Simulation summary

YBiNi2O6 (R3), at 300 K; r2SCAN+U; lattice thermal conductivity along the a axis: 8.4 W/m-K; κ$_{lat}$ (b axis): 8.4 W/m-K; lattice thermal conductivity along the c axis: 8.2 W/m-K
NbLaCa$_2$O$_6$ (R3), calculated at 600 K; DFT (r2SCAN); lattice thermal conductivity along the a axis: 2.1 W/m-K; κ$_{lat}$ (b axis): 2.1 W/m-K; lattice thermal conductivity along the c axis: 1.7 W/m-K
ScAlCO (P63mc), at 300 K; DFT (r2SCAN); lattice thermal conductivity along the a axis: 28 W/m-K; κ$_{lat}$ (b axis): 28 W/m-K; lattice thermal conductivity along the c axis: 24 W/m-K
Nd$_2$TeS$_2$ (P$\bar{3}$m1), calculated at 300 K; r2SCAN+rVV10; lattice thermal conductivity along the a axis: 3.8 W/m-K; κ$_{lat}$ (b axis): 3.8 W/m-K; lattice thermal conductivity along the c axis: 4.5 W/m-K
V$_2$O$_3$F (Cmcm), calculated at 300 K; r2SCAN+U; lattice thermal conductivity along the a axis: 20 W/m-K; κ$_{lat}$ (b axis): 15 W/m-K; lattice thermal conductivity along the c axis: 27 W/m-K
SnTeSe$_4$ (P2/m), calculated at 600 K; r2SCAN+rVV10; lattice thermal conductivity along the a axis: 2.4 W/m-K; κ$_{lat}$ (b axis): 2.8 W/m-K; lattice thermal conductivity along the c axis: 0.78 W/m-K
Ba$_2$NiB$_2$O$_6$ (C2/m), calculated at 600 K; r2SCAN+U; lattice thermal conductivity along the a axis: 1.8 W/m-K; κ$_{lat}$ (b axis): 1.7 W/m-K; lattice thermal conductivity along the c axis: 1.2 W/m-K
ZnMg$_3$O$_4$ (P4/mmm), calculated at 600 K; DFT (r2SCAN); lattice thermal conductivity κ$_L$: 9.3 W/m-K; isotopically pure lattice thermal conductivity: 9.5 W/m-K; polycrystalline lattice thermal conductivity (100 nm grain size): 6.1 W/m-K; lattice component of thermal diffusivity: 2.3 mm²/s; isochoric volumetric heat capacity: 4.10 MJ/(m³ K); heat-capacity-weighted anharmonic linewidth-to-frequency ratio in percent: 3.7
ilmenite-type SnZnO$_3$, calculated at 300 K; DFT (r2SCAN); lattice thermal conductivity κ$_L$: 7.1 W/m-K; isotopically pure lattice thermal conductivity: 7.2 W/m-K; polycrystalline lattice thermal conductivity (100 nm grain size): 4.4 W/m-K; lattice component of thermal diffusivity: 2.5 mm²/s; isochoric volumetric heat capacity: 2.83 MJ/(m³ K); heat-capacity-weighted anharmonic linewidth-to-frequency ratio in percent: 2.3
Pt$_3$BiO$_8$ (P6$_3$mc), calculated at 300 K; DFT (r2SCAN) (remark: metallic, and in good metals electrons carry most of the heat; the lattice part leaves out scattering by electrons, so may be too high); lattice thermal conductivity κ$_L$: 15 W/m-K; isotopically pure lattice thermal conductivity: 15 W/m-K; polycrystalline lattice thermal conductivity (100 nm grain size): 7.5 W/m-K; lattice component of thermal diffusivity: 6.5 mm²/s; isochoric volumetric heat capacity: 2.27 MJ/(m³ K); heat-capacity-weighted anharmonic linewidth-to-frequency ratio in percent: 0.82
AlNiS$_2$ (I2$_1$2$_1$2$_1$), calculated at 300 K; DFT (r2SCAN); lattice thermal conductivity κ$_L$: 3.9 W/m-K; isotopically pure lattice thermal conductivity: 3.9 W/m-K; polycrystalline lattice thermal conductivity (100 nm grain size): 2.3 W/m-K; lattice component of thermal diffusivity: 1.9 mm²/s; isochoric volumetric heat capacity: 2.01 MJ/(m³ K); heat-capacity-weighted anharmonic linewidth-to-frequency ratio in percent: 2.1
CuFeCr4Se4S4 (F-43m), at 600 K; DFT (r2SCAN); lattice thermal conductivity κ$_L$: 3.4 W/m-K; isotopically pure lattice thermal conductivity: 3.4 W/m-K; polycrystalline lattice thermal conductivity (100 nm grain size): 2.3 W/m-K; lattice component of thermal diffusivity: 1.6 mm²/s; isochoric volumetric heat capacity: 2.13 MJ/(m³ K); heat-capacity-weighted anharmonic linewidth-to-frequency ratio in percent: 3.6